Computed values

Co5 Fe3 (space group R-3m) by r2SCAN => average Bader volume of Fe 10.8 Å³, average Bader volume of Co 11.6 Å³